V$_{2}$Co$_{2}$Ir$_{2}$ZnAl (space group P$\bar{4}$m2) | r²SCAN | interband ε2 (0.5 eV) 20 | interband ε2 (0.75 eV) 26 | interband ε2 (1 eV) 33 | interband ε2 (1.25 eV) 30 | interband ε2 (1.5 eV) 23 | interband ε2 (2 eV) 28
LaIr$_{2}$Zn$_{2}$B (space group P4/mmm) | r²SCAN | interband ε2 (0.5 eV) 39 | interband ε2 (0.75 eV) 37 | interband ε2 (1 eV) 24 | interband ε2 (1.25 eV) 28 | interband ε2 (1.5 eV) 16 | interband ε2 (2 eV) 15
In$_{4}$BiTe$_{2}$ (space group I4$_{1}$/amd) | r2SCAN+rVV10 | interband ε2 (3 eV) 16 | interband ε2 (5 eV) 4.9
Pa$_{3}$Ru$_{2}$RhGa$_{3}$ (space group P$\bar{6}$2m) | r²SCAN | interband ε2 (0.5 eV) 65 | interband ε2 (0.75 eV) 48 | interband ε2 (1 eV) 40 | interband ε2 (1.25 eV) 32 | interband ε2 (1.5 eV) 25 | interband ε2 (2 eV) 23
Ca4Mg3Ir2 (space group C2/m) | r²SCAN | interband ε2 (3 eV) 7.5 | interband ε2 (5 eV) 3.6
Ba$_{2}$In$_{5}$Ga$_{3}$ (space group P$\bar{4}$m2) | r²SCAN | interband ε2 (3 eV) 15 | interband ε2 (5 eV) 4.4
ScPtAl (space group Pnma) | r²SCAN | interband ε2 (3 eV) 11 | interband ε2 (5 eV) 8.3
B2 PdZn (space group Pm-3m) | r²SCAN | interband ε2 (0.5 eV) 29 | interband ε2 (0.75 eV) 26 | interband ε2 (1 eV) 16 | interband ε2 (1.25 eV) 9.5 | interband ε2 (1.5 eV) 6.7 | interband ε2 (2 eV) 7.2
Y3RuB7 (space group Cmcm) | r²SCAN | interband ε2 (3 eV) 13 | interband ε2 (5 eV) 8.8
FeCo$_{2}$Ni (space group I$\bar{4}$m2) | r²SCAN | interband ε2 (3 eV) 18 | interband ε2 (5 eV) 4.9
YIr$_{6}$Ge$_{3}$Si (space group P$\bar{6}$m2) | r²SCAN | interband ε2 (0.5 eV) 44 | interband ε2 (0.75 eV) 30 | interband ε2 (1 eV) 25 | interband ε2 (1.25 eV) 24 | interband ε2 (1.5 eV) 21 | interband ε2 (2 eV) 20
Y$_{4}$Ga$_{2}$C (space group I4/mmm) | r²SCAN | interband ε2 (0.5 eV) 16 | interband ε2 (0.75 eV) 19 | interband ε2 (1 eV) 24 | interband ε2 (1.25 eV) 21 | interband ε2 (1.5 eV) 27 | interband ε2 (2 eV) 21
MgZnGa$_{3}$ (space group P2$_{1}$/m) | r²SCAN | interband ε2 (0.5 eV) 118 | interband ε2 (0.75 eV) 105 | interband ε2 (1 eV) 95 | interband ε2 (1.25 eV) 77 | interband ε2 (1.5 eV) 55 | interband ε2 (2 eV) 28
ErNi3Al9 (space group R32) | r²SCAN | interband ε2 (0.5 eV) 25 | interband ε2 (0.75 eV) 13 | interband ε2 (1 eV) 17 | interband ε2 (1.25 eV) 20 | interband ε2 (1.5 eV) 23 | interband ε2 (2 eV) 21
Ti$_{2}$V$_{2}$C$_{3}$ (space group C2/m) | r²SCAN | interband ε2 (0.5 eV) 62 | interband ε2 (0.75 eV) 45 | interband ε2 (1 eV) 37 | interband ε2 (1.25 eV) 30 | interband ε2 (1.5 eV) 24 | interband ε2 (2 eV) 17
Ca$_{2}$Ir$_{5}$Si$_{4}$ (space group Fmmm) | r²SCAN | interband ε2 (0.5 eV) 63 | interband ε2 (0.75 eV) 30 | interband ε2 (1 eV) 22 | interband ε2 (1.25 eV) 22 | interband ε2 (1.5 eV) 16 | interband ε2 (2 eV) 13
Zr$_{5}$PdSb$_{3}$ (space group P6$_{3}$/mcm) | r²SCAN | interband ε2 (3 eV) 12 | interband ε2 (5 eV) 14
Sr$_{2}$Rh$_{4}$Bi$_{3}$ (space group Cmce) | r²SCAN | interband ε2 (3 eV) 9.7 | interband ε2 (5 eV) 8.3
La$_{3}$Rh$_{4}$As$_{4}$ (space group Immm) | r²SCAN | interband ε2 (3 eV) 15 | interband ε2 (5 eV) 9.3
Y4SiSbTe2 (space group P2/m) | r2SCAN+rVV10 | interband ε2 (0.5 eV) 1.1 | interband ε2 (0.75 eV) 0.28 | interband ε2 (1 eV) 0.33 | interband ε2 (1.25 eV) 3.3 | interband ε2 (1.5 eV) 7.7 | interband ε2 (2 eV) 10
Sc$_{6}$CoSb$_{2}$ (space group P$\bar{6}$2m) | r²SCAN | interband ε2 (0.5 eV) 41 | interband ε2 (0.75 eV) 28 | interband ε2 (1 eV) 25 | interband ε2 (1.25 eV) 23 | interband ε2 (1.5 eV) 21 | interband ε2 (2 eV) 15
CrGa$_{4}$ (space group Im$\bar{3}$m) | r²SCAN | interband ε2 (0.5 eV) 20 | interband ε2 (0.75 eV) 15 | interband ε2 (1 eV) 13 | interband ε2 (1.25 eV) 12 | interband ε2 (1.5 eV) 12 | interband ε2 (2 eV) 16
Ca$_{2}$LaScS$_{4}$ (space group P2/m) | r²SCAN | interband ε2 (0.5 eV) 3.0 | interband ε2 (0.75 eV) 2.3 | interband ε2 (1 eV) 6.1 | interband ε2 (1.25 eV) 3.9 | interband ε2 (1.5 eV) 2.3 | interband ε2 (2 eV) 1.5
In$_{8}$IrO$_{8}$ (space group Fm$\bar{3}$m) | r²SCAN | interband ε2 (3 eV) 5.1 | interband ε2 (5 eV) 2.6